Calculated properties

Compound	Space group	Theory	Energy above hull (E_hull) [meV per atom]	E_coh per atom [eV/atom]	Density [g/cm3]
C11H9Cl2NO5	No. 2	r²SCAN+rVV10	272	4.95	1.79